Task: estimate the PBE result for anti-ThCr2Si2-type BiLa2O2.
Answer: unit cell volume (Z = 2) 239.5 Å³

Q: What does PBEsol+D3 give for GaPO4 (#82) (remark: doubtful: it relaxed to a cell whose proportions differ from the given one's by over 8%)?
A: The unit cell volume is 161.6 Å³, the number of formula units Z is 2 and the volume per atom is 13.47 Å³.

Task: estimate the MS-PBEl result for EuKO2 (#166).
Answer: cell volume (hexagonal axes, Z = 3) 208.6 Å³

Task: estimate the r2SCAN result for Al2O3 (#14).
Answer: cell volume V (Z = 4) 190.8 Å³

Q: What does PBE give for Ni3PdSi2 (#164)?
A: The unit cell volume (6 atoms) is 71.40 Å³.

Task: estimate the r2SCAN result for Pd5Mg2P (#55).
Answer: cell volume 234.9 Å³, number of formula units Z 2 and volume per atom 14.68 Å³

Task: estimate the PET-OMat-S (machine-learned potential) result for Co4AgNb (#216).
Answer: cell volume (24 atoms) 307.1 Å³ and volume per atom 12.80 Å³

Task: estimate the MACE-MPA-0+D3(BJ) (machine-learned potential) result for GaIn3N4 (#156).
Answer: cell volume V 117.8 Å³ and number of atoms in the cell 8

Q: What does PBEsol give for CuYBaSe3 (#11)?
A: The cell volume V is 311.8 Å³ and the number of atoms in the cell is 12.

Task: estimate the MS2 result for Cr2CdSe4 spinel.
Answer: unit cell volume (Z = 8) 1248 Å³

Task: estimate the r²SCAN+D3(BJ)-ATM result for Zn2Pt3V (#123).
Answer: volume of the unit cell (6 atoms) 84.24 Å³ and volume per atom 14.04 Å³

Q: What does MACE-MPA-0 (machine-learned potential) give for Ir6CoRu (#123)?
A: The cell volume V (8 atoms) is 112.1 Å³.

Task: estimate the r²SCAN+U result for Mo3O8 (#4).
Answer: unit cell volume (Z = 4) 734.8 Å³

Q: What does PBE give for Ni4GeSi3 (#6)?
A: The volume of the unit cell is 101.0 Å³ and the number of formula units Z is 1.

Q: What does optB88-vdW give for AuBa2As (#225)?
A: The volume of the unit cell is 504.6 Å³, the number of atoms in the cell is 16 and the volume per atom is 31.54 Å³.

Task: estimate the PBEsol result for NbVAsP (#44).
Answer: conventional cell volume (Z = 2) 120.4 Å³